PET-MAD-S 1.6 (machine-learned potential) run on Hf2ScCu3Al6 (space group C2/m) finished: volume of the unit cell = 378.3 Å³, number of formula units Z = 2
rVV10 run on SnSc4Te7 (space group P-3m1) finished: unit cell volume = 374.7 Å³, number of formula units Z = 1
r2SCAN run on Al2Si5P3 (space group I-4m2) finished: unit-cell volume (20 atoms) = 399.0 Å³, volume per atom = 19.95 Å³
rVV10 run on ordered SnSe0.5S1.5 (space group R-3m) finished: volume of the unit cell (hexagonal axes) = 898.2 Å³, number of atoms in the cell = 36
r2SCAN+rVV10 run on ZrNBr (space group P-3m1) finished: conventional cell volume = 118.0 Å³, number of formula units Z = 2
PET-OMAD-S (machine-learned potential) run on cotunnite (PbCl2) finished: cell volume (Z = 4) = 307.7 Å³, volume per atom = 25.64 Å³
r2SCAN run on NbO2 (space group I4_1/a) finished: unit cell volume = 562.6 Å³, number of formula units Z = 16
PBEsol run on Hg2Zn4TeSSe4 (space group C2) finished: conventional cell volume (Z = 2) = 591.3 Å³
PBEsol run on Sc3FeGa3Ge2 (space group P-62m) finished: conventional cell volume = 149.2 Å³, number of formula units Z = 1, volume per atom = 16.58 Å³
PET-MAD-S 1.6 (machine-learned potential) run on KMgIrCl6 (space group P312) finished: cell volume V (9 atoms) = 240.4 Å³
r2SCAN run on Mg2TiO4 (space group Ima2) finished: volume of the unit cell = 299.9 Å³, number of atoms in the cell = 28
mBEEF run on LaScSi (space group P4/nmm) finished: unit-cell volume (Z = 2) = 151.6 Å³, volume per atom = 25.27 Å³